DFT results

ThFe₂Al₃ (Cmmm); r2SCAN; magnetisation μ0M in r2SCAN: 0.00 T